First-principles data

## GeSi3O8 in P3221, holes
HSE06 + SOC results
remark: The holes are so heavy that they may hop rather than move in bands, which the calculation assumes
Seebeck coefficient (1e+18 cm⁻³ doping, 900 K): 883 μV K⁻¹
Seebeck coefficient (1e+19 cm⁻³ doping, 900 K): 685 μV K⁻¹
Seebeck coefficient (1e+20 cm⁻³ doping, 900 K): 486 μV K⁻¹
Seebeck coefficient (1e+21 cm⁻³ doping, 900 K): 288 μV K⁻¹

## monoclinic calcium pentahydridoaluminate in #14, electron transport
HSE06 + SOC results
Seebeck coefficient (1e+18 cm⁻³ doping, 900 K): -598 μV K⁻¹
Seebeck coefficient (1e+19 cm⁻³ doping, 900 K): -400 μV K⁻¹
Seebeck coefficient (1e+20 cm⁻³ doping, 900 K): -208 μV K⁻¹

## cubic ScRhTe in #216, p-type carriers
HSE06 + SOC results
Seebeck coefficient (1e+18 cm⁻³ doping, 900 K): 499 μV K⁻¹
Seebeck coefficient (1e+19 cm⁻³ doping, 900 K): 371 μV K⁻¹
Seebeck coefficient (1e+20 cm⁻³ doping, 900 K): 194 μV K⁻¹
Seebeck coefficient (1e+21 cm⁻³ doping, 900 K): 81 μV K⁻¹

## ZrIrBi in F-43m, holes
r2SCAN + SOC results
remark: The undoped crystal's own electrons and holes change the coefficient by 10 μV/K or more up to 10¹⁸ per cm³ at 600 K and up to 10¹⁹ at 900 K, and the second set's often at heavier doping and lower temperature too. Those values, of which some even have their sign reversed, hang on the gap, and on giving electrons and holes the same relaxation time. HSE06 gives these bands a gap of 0.77 eV
Seebeck coefficient (1e+18 cm⁻³ doping, 900 K): -61 μV K⁻¹
Seebeck coefficient (1e+19 cm⁻³ doping, 900 K): 350 μV K⁻¹
Seebeck coefficient (1e+20 cm⁻³ doping, 900 K): 291 μV K⁻¹
Seebeck coefficient (1e+21 cm⁻³ doping, 900 K): 150 μV K⁻¹

## AuInGeS3 in Cmcm, holes
r2SCAN + SOC results
remark: The undoped crystal's own electrons and holes change the coefficient by 10 μV/K or more up to 10¹⁸ per cm³ at 900 K, and the second set's often at heavier doping and lower temperature too. Those values hang on the gap, and on giving electrons and holes the same relaxation time. r2SCAN usually makes a gap too narrow. HSE06 gives these bands a gap of 1.23 eV
Seebeck coefficient (1e+18 cm⁻³ doping, 900 K): 465 μV K⁻¹
Seebeck coefficient (1e+19 cm⁻³ doping, 900 K): 407 μV K⁻¹
Seebeck coefficient (1e+20 cm⁻³ doping, 900 K): 215 μV K⁻¹

## trigonal bismuth oxysulphide in #164, electron transport
HSE06 + SOC results
Seebeck coefficient (1e+18 cm⁻³ doping, 900 K): -712 μV K⁻¹
Seebeck coefficient (1e+19 cm⁻³ doping, 900 K): -515 μV K⁻¹
Seebeck coefficient (1e+20 cm⁻³ doping, 900 K): -327 μV K⁻¹
Seebeck coefficient (1e+21 cm⁻³ doping, 900 K): -160 μV K⁻¹

## triclinic Ca$_2$(Se$_2$O$_5$)(SeO$_3$) in #2, p-type carriers
r2SCAN + SOC results
remark: The holes are so heavy that they may hop rather than move in bands, which the calculation assumes
Seebeck coefficient (1e+18 cm⁻³ doping, 900 K): 807 μV K⁻¹
Seebeck coefficient (1e+19 cm⁻³ doping, 900 K): 609 μV K⁻¹
Seebeck coefficient (1e+20 cm⁻³ doping, 900 K): 410 μV K⁻¹
Seebeck coefficient (1e+21 cm⁻³ doping, 900 K): 211 μV K⁻¹

## monoclinic Sr$_2$ScSbO$_6$, p-type carriers
HSE06 + SOC results
Seebeck coefficient (1e+18 cm⁻³ doping, 900 K): 852 μV K⁻¹
Seebeck coefficient (1e+19 cm⁻³ doping, 900 K): 654 μV K⁻¹
Seebeck coefficient (1e+20 cm⁻³ doping, 900 K): 456 μV K⁻¹
Seebeck coefficient (1e+21 cm⁻³ doping, 900 K): 259 μV K⁻¹

## tetragonal CuHg$_2$GaS$_4$ in #82, p-type carriers
HSE06 + SOC results
Seebeck coefficient (1e+18 cm⁻³ doping, 900 K): 661 μV K⁻¹
Seebeck coefficient (1e+19 cm⁻³ doping, 900 K): 541 μV K⁻¹
Seebeck coefficient (1e+20 cm⁻³ doping, 900 K): 345 μV K⁻¹
Seebeck coefficient (1e+21 cm⁻³ doping, 900 K): 160 μV K⁻¹

## Ag4TiSe4 in I-42m, holes
r2SCAN + SOC results
remark: The undoped crystal's own electrons and holes change the coefficient by 10 μV/K or more up to 10¹⁸ per cm³ at 900 K, and the second set's often at heavier doping and lower temperature too. Those values hang on the gap, and on giving electrons and holes the same relaxation time. r2SCAN usually makes a gap too narrow
Seebeck coefficient (1e+18 cm⁻³ doping, 900 K): 722 μV K⁻¹
Seebeck coefficient (1e+19 cm⁻³ doping, 900 K): 544 μV K⁻¹
Seebeck coefficient (1e+20 cm⁻³ doping, 900 K): 347 μV K⁻¹
Seebeck coefficient (1e+21 cm⁻³ doping, 900 K): 165 μV K⁻¹

## monoclinic Sr$_2$Te$_3$O$_8$ in #15, p-type carriers
r2SCAN + SOC results
remark: The holes are so heavy that they may hop rather than move in bands, which the calculation assumes
Seebeck coefficient (1e+18 cm⁻³ doping, 900 K): 812 μV K⁻¹
Seebeck coefficient (1e+19 cm⁻³ doping, 900 K): 614 μV K⁻¹
Seebeck coefficient (1e+20 cm⁻³ doping, 900 K): 415 μV K⁻¹
Seebeck coefficient (1e+21 cm⁻³ doping, 900 K): 215 μV K⁻¹

## rhombohedral K$_2$Sn(NH$_2$)$_6$ in #148, electron transport
HSE06 + SOC results
Seebeck coefficient (1e+18 cm⁻³ doping, 900 K): -536 μV K⁻¹
Seebeck coefficient (1e+19 cm⁻³ doping, 900 K): -339 μV K⁻¹
Seebeck coefficient (1e+20 cm⁻³ doping, 900 K): -157 μV K⁻¹

## hexagonal BaZnSi in #194, electron transport
HSE06 + SOC results
Seebeck coefficient (1e+19 cm⁻³ doping, 900 K): -1 μV K⁻¹
Seebeck coefficient (1e+21 cm⁻³ doping, 900 K): -19 μV K⁻¹

## monoclinic Sr$_3$Al$_2$Ge$_4$ in #12, electron transport
r2SCAN + SOC results
remark: The undoped crystal's own electrons and holes change the coefficient by 10 μV/K or more up to 10¹⁹ per cm³ at 300 K, up to 10²⁰ at 600 K and up to 10²⁰ at 900 K, and the second set's often at heavier doping and lower temperature too. Those values, of which some even have their sign reversed, hang on the overlap, and on giving electrons and holes the same relaxation time. r2SCAN can close a real gap. HSE06 gives these bands no gap
Seebeck coefficient (1e+18 cm⁻³ doping, 900 K): -17 μV K⁻¹
Seebeck coefficient (1e+19 cm⁻³ doping, 900 K): -26 μV K⁻¹
Seebeck coefficient (1e+20 cm⁻³ doping, 900 K): -94 μV K⁻¹
Seebeck coefficient (1e+21 cm⁻³ doping, 900 K): -107 μV K⁻¹

## monoclinic Sc$_2$GeO$_5$ in #15, electron transport
r2SCAN + SOC results
Seebeck coefficient (1e+18 cm⁻³ doping, 900 K): -698 μV K⁻¹
Seebeck coefficient (1e+19 cm⁻³ doping, 900 K): -500 μV K⁻¹
Seebeck coefficient (1e+20 cm⁻³ doping, 900 K): -304 μV K⁻¹
Seebeck coefficient (1e+21 cm⁻³ doping, 900 K): -123 μV K⁻¹

## RuMo2Se4 in P-1, electrons
HSE06 + SOC results
Seebeck coefficient (1e+18 cm⁻³ doping, 900 K): -308 μV K⁻¹
Seebeck coefficient (1e+19 cm⁻³ doping, 900 K): -472 μV K⁻¹
Seebeck coefficient (1e+20 cm⁻³ doping, 900 K): -287 μV K⁻¹
Seebeck coefficient (1e+21 cm⁻³ doping, 900 K): -115 μV K⁻¹

## alpha-Ga$_4$GeO$_8$, p-type carriers
HSE06 + SOC results
remark: The holes are so heavy that they may hop rather than move in bands, which the calculation assumes
Seebeck coefficient (1e+18 cm⁻³ doping, 900 K): 819 μV K⁻¹
Seebeck coefficient (1e+19 cm⁻³ doping, 900 K): 621 μV K⁻¹
Seebeck coefficient (1e+20 cm⁻³ doping, 900 K): 423 μV K⁻¹
Seebeck coefficient (1e+21 cm⁻³ doping, 900 K): 228 μV K⁻¹

## chalcopyrite cadmium germanium diphosphide in #122, electron transport
r2SCAN + SOC results
Seebeck coefficient (1e+18 cm⁻³ doping, 900 K): -543 μV K⁻¹
Seebeck coefficient (1e+19 cm⁻³ doping, 900 K): -364 μV K⁻¹
Seebeck coefficient (1e+20 cm⁻³ doping, 900 K): -242 μV K⁻¹
Seebeck coefficient (1e+21 cm⁻³ doping, 900 K): -125 μV K⁻¹

## cubic TiIrZnAl in #216, electron transport
r2SCAN + SOC results
remark: The undoped crystal's own electrons and holes change the coefficient by 10 μV/K or more up to 10¹⁹ per cm³ at 600 K and up to 10²⁰ at 900 K, and the second set's often at heavier doping and lower temperature too. Those values, of which some even have their sign reversed, hang on the gap, and on giving electrons and holes the same relaxation time. HSE06 gives these bands a gap of 0.71 eV
Seebeck coefficient (1e+18 cm⁻³ doping, 900 K): 70 μV K⁻¹
Seebeck coefficient (1e+19 cm⁻³ doping, 900 K): 40 μV K⁻¹
Seebeck coefficient (1e+20 cm⁻³ doping, 900 K): -192 μV K⁻¹
Seebeck coefficient (1e+21 cm⁻³ doping, 900 K): -210 μV K⁻¹

## orthorhombic Li$_2$BaSi in #59, p-type carriers
HSE06 + SOC results
Seebeck coefficient (1e+18 cm⁻³ doping, 900 K): 16 μV K⁻¹
Seebeck coefficient (1e+19 cm⁻³ doping, 900 K): 19 μV K⁻¹
Seebeck coefficient (1e+20 cm⁻³ doping, 900 K): 51 μV K⁻¹
Seebeck coefficient (1e+21 cm⁻³ doping, 900 K): 48 μV K⁻¹

## rhombohedral Ba$_2$CuO$_2$F in #166, electron transport
HSE06 + SOC results
Seebeck coefficient (1e+18 cm⁻³ doping, 900 K): -762 μV K⁻¹
Seebeck coefficient (1e+19 cm⁻³ doping, 900 K): -564 μV K⁻¹
Seebeck coefficient (1e+20 cm⁻³ doping, 900 K): -367 μV K⁻¹
Seebeck coefficient (1e+21 cm⁻³ doping, 900 K): -177 μV K⁻¹

## hexagonal WSi2 in P6222, holes
r2SCAN + SOC results
remark: The undoped crystal's own electrons and holes change the coefficient by 10 μV/K or more up to 10¹⁹ per cm³ at 300 K, up to 10²⁰ at 600 K and up to 10²⁰ at 900 K, and the second set's often at heavier doping and lower temperature too. Those values, of which some even have their sign reversed, hang on the gap, and on giving electrons and holes the same relaxation time. HSE06 gives these bands a gap of 0.41 eV
Seebeck coefficient (1e+18 cm⁻³ doping, 900 K): 8 μV K⁻¹
Seebeck coefficient (1e+19 cm⁻³ doping, 900 K): 21 μV K⁻¹
Seebeck coefficient (1e+20 cm⁻³ doping, 900 K): 122 μV K⁻¹
Seebeck coefficient (1e+21 cm⁻³ doping, 900 K): 120 μV K⁻¹

## Mg6HfO8 in Fm-3m, electrons
r2SCAN + SOC results
Seebeck coefficient (1e+18 cm⁻³ doping, 900 K): -512 μV K⁻¹
Seebeck coefficient (1e+19 cm⁻³ doping, 900 K): -316 μV K⁻¹
Seebeck coefficient (1e+20 cm⁻³ doping, 900 K): -139 μV K⁻¹

## monoclinic Ca$_3$Al$_2$P$_4$ in #15, electron transport
HSE06 + SOC results
Seebeck coefficient (1e+18 cm⁻³ doping, 900 K): -657 μV K⁻¹
Seebeck coefficient (1e+19 cm⁻³ doping, 900 K): -459 μV K⁻¹
Seebeck coefficient (1e+20 cm⁻³ doping, 900 K): -271 μV K⁻¹
Seebeck coefficient (1e+21 cm⁻³ doping, 900 K): -130 μV K⁻¹